CrMnBa<sub>2</sub>P<sub>4</sub>O<sub>14</sub> (P1) | HSE06 hybrid DFT | average distance between Mn and its 4 nearest neighbours: 2.124 Å